Q: What does r2SCAN give for PdZn₂In in Cmcm, No. 63?
A: The imaginary part of the interband dielectric function at 3 eV is 13 and the imaginary part of the interband dielectric function at 5 eV is 4.5.